According to r²SCAN, antiperovskite ErRh3C (remark: other calculations of this phase find no net moment) has a total magnetic moment of 3.02 μB per formula unit.
At the LDA (VWN) level, rhombohedral Co4 Mn2 Sb1 Sn1 (R$\bar{3}$m) (remark: another spin order may be lower) shows a total magnetic moment of 10.66 μB per formula unit.
According to vdW-DF, B2 ZnMn (remark: other calculations of this phase find no net moment) has a total magnetic moment of 3.01 μB per formula unit.
At the r²SCAN level, Co2FePb (Fm-3m) shows a total magnetic moment of 6.0 μB per formula unit.
At the r²SCAN level, rhombohedral Bi3 Lu1 O6 (R$\bar{3}$) shows a total magnetic moment of 0.00 μB per formula unit.
According to PBE+U, Co2MnMoO8 (C2/m) (remark: another spin order may be lower) has a total magnetic moment of 5.00 μB per formula unit.
At the DFT-LDA level, trigonal I2 Ir1 Y2 (P$\bar{3}$m1) shows a total magnetic moment of 0.00 μB per formula unit.
According to r²SCAN, tetragonal Co3 N1 Pt1 (P$\bar{4}$m2) (remark: not the ground state) has a total magnetic moment of 0.00 μB per formula unit.